DFT results

Within r²SCAN+rVV10, P42/mnm MoO2(100) on P42/nmc ZrO2(001), fit 2 is found to have a shortest distance across of 1.96 Å and an interface dipole of 1.30 eV. Within r²SCAN+rVV10, a cubic silver(100)/tetragonal calcium peroxide (001) junction is found to have a shortest distance across of 2.28 Å and an interface dipole of 0.193 eV.